Cu3 La1 Pt2 [Cmmm, #65]; r2SCAN (remark: metallic, and in good metals electrons carry most of the heat); bulk over shear modulus 2.39; longitudinal sound speed 4.40 km/s; transverse sound speed 2.28 km/s; mean sound speed 2.55 km/s; Debye temperature 299 K; minimum lattice thermal conductivity 0.77 W/(m K)
AgSnIrS3 [Cmcm]; r2SCAN; mean Bader basin volume (Ag) 24.9 Å³; mean Bader basin volume (Sn) 21.4 Å³; mean Bader basin volume (Ir) 16.0 Å³; mean Bader basin volume (S) 21.4 Å³
rubidium calcium tribromide [Pnma, #62], at 300 kelvin; r²SCAN+rVV10; frequency below which heat is carried (50%) 101 cm-1; frequency below which heat is carried (90%) 140 cm-1
C3 Ca3 Ir1 N3 [P63/m, #176]; r²SCAN with spin–orbit coupling (remark: The undoped crystal's own electrons and holes change the coefficient by 10 μV/K or more up to 10¹⁸ per cm³ at 600 K and up to 10¹⁹ at 900 K, and the second set's often at heavier doping and lower temperature too. Those values, of which some even have their sign reversed, hang on the gap, and on giving electrons and holes the same relaxation time. r2SCAN usually makes a gap too narrow. HSE06 gives these bands a gap of 1.43 eV); undoped Seebeck coefficient (a, 600 K) -595 μV/K; undoped Seebeck coefficient (a, 900 K) -438 μV/K; undoped Seebeck coefficient (c, 600 K) -367 μV/K; undoped Seebeck coefficient (c, 900 K) -310 μV/K
Ce1 La1 N4 Ta1 [Cmcm, #63]; HSE06; calculated least direct gap 1.19 eV; calculated band gap with spin-orbit coupling 1.07 eV; calculated least direct gap with spin-orbit coupling 1.07 eV
ordered BeSe0.5Te0.5 [I-42d, #122], (100) biaxial strain, ε = +2.25%; r²SCAN+D3(BJ); lowest optical phonon at the zone centre (negative if imaginary) 115.6 cm⁻¹; mean electronic relative permittivity 6.318; long-wavelength refractive index (mean over directions) 2.514
Ba5Sb3O [I4/mcm]; r²SCAN+rVV10; largest spin moment within a sphere 0.23 μB; best other order less best altermagnet -11 meV per magnetic atom
Cd2 Mg1 O3 [P-3m1, #164], (0001) biaxial strain, ε = -1.5%; PBEsol; calculated smallest direct gap 0.622 eV
La3 O8 Sr1 V1 [Cmcm, #63]; r2SCAN; energy above hull 0.0 meV/atom; cohesive energy 6.60 eV/atom; density 5.38 g/cm³
TaTi2Si2C5 [P3m1]; r2SCAN; bulk modulus 192 GPa
Ba3 Mo1 O9 Ta2 [P-3m1, #164]; r²SCAN+U; rms displacement along one axis at 0 K (Ba) 0.035 Å; rms displacement along one axis at 0 K (Ta) 0.026 Å; rms displacement along one axis at 0 K (Mo) 0.030 Å; rms displacement along one axis at 0 K (O) 0.057 Å
La2AgN2O [C2/m]; BLYP (remark: doubtful: it includes the strain energy of another functional's geometry); formation energy -1.3 eV/atom
IrSF [P3m1]; HSE06; calculated least direct gap 3.16 eV; calculated band gap with spin-orbit coupling 1.90 eV; calculated least direct gap with spin-orbit coupling 2.64 eV
Nb2 Ni1 Ru1 Sn2 [I-42d, #122]; r2SCAN; rms displacement at 298 K (Sn, c) 0.066 Å; rms displacement at 298 K (Sn, perpendicular to c) 0.066 Å
Cs2Cd2OSe2 [C2/m], (010) surface, 10.8 Å film; r2SCAN; surface energy 0.4 J/m2
Ir1 Ti1 Zr1 [Imma, #74]; PET-OMAD-S (machine-learned potential); lowest optical phonon at the zone centre (negative if imaginary) 74.09 cm⁻¹
Os1 Sc2 Zn1 [Fm-3m, #225], (111)-oriented surface; r2SCAN; work function 3.3 eV
Fe1 Ga2 Mn1 O12 Rh4 [P-6m2, #187]; r²SCAN+U; largest atomic moment 3.70 μB; magnetisation 0.00 T; lead of parallel spins over the best other order -168 meV per magnetic atom
AgBeCl3 [P21/c]; r²SCAN+rVV10; nearest neighbours (Be–Cl) 1.97 Å; nearest neighbours (Ag–Cl) 2.55 Å
Ag3 Ge1 Mg2 [P63/mmc, #194]; r2SCAN; resistivity times mean free path along worst axis 25.1 ×10⁻¹⁶ Ω m²
K2 Pb1 Pu1 S4 [P2/m, #10]; HSE06; calculated band gap 1.0 eV
B1 Ni1 Rh2 Sc1 [P4/mmm, #123], (110) biaxial strain, ε = -3%; HSE06; lowest optical phonon at the zone centre (negative if imaginary) 80.32 cm⁻¹
B2 ScCd [Pm-3m, #221]; r2SCAN; resistivity at 300 K of a square wire 8 nm wide in r2SCAN, with any correction for spin-orbit coupling 27.9 μΩ cm; Drude lifetime of the electrons at 300 K in r2SCAN, with any correction for spin-orbit coupling 13.8 fs; phonon-limited resistivity at 77 K by Ziman's formula in r2SCAN, with any correction for spin-orbit coupling 3.28 μΩ cm; plasma energy in r2SCAN, with any correction for spin-orbit coupling 4.40 eV; rise of the phonon-limited resistivity with temperature at 300 K 0.355 % per K; ratio of the highest to the lowest resistivity by direction in r2SCAN, with any correction for spin-orbit coupling 1.00
As2 Ba1 Pd2 Pt1 [I4/mmm, #139]; r2SCAN; wavelength (dip in reflectance) 630 nm; reflectance (dip in reflectance) 34 %